Computed values

At the r2SCAN level, NiSi2P3 in Cm shows a volume of the conventional unit cell of 411.6 Å³ and a number of atoms in the cell of 24.
At the r2SCAN+rVV10 level, Na2CdSnS4 in I-4 shows a cell volume V (16 atoms) of 413.9 Å³.